Computed values

At the DFT (r2SCAN) level, Al3Pt4Y2Zn in P-4m2, #115 shows a colour CIELAB (L*) of 81, a colour CIELAB (a*) of -2, a colour CIELAB (b*) of 18 and a colour CIELAB (C*) of 18.